Calculated properties

Calculations on hexagonal GaInS$_2$ (#187) with PBE+D4 yield a cell volume V of 189.1 Å³ and a number of formula units Z of 2. With PBE+D3(BJ), we obtain for wurtzite cadmium selenide a cell volume V of 116.6 Å³ and a number of atoms in the cell of 4. Calculations on Ag2InSn (P-6m2) with PET-MAD-S 1.6 (machine-learned potential) yield a cell volume V of 85.33 Å³ and a number of atoms in the cell of 4. Calculations on tetragonal zirconium nitride iodide (#137) with r2SCAN+rVV10 yield a cell volume V of 290.5 Å³, a number of atoms in the cell of 12 and a volume per atom of 24.21 Å³.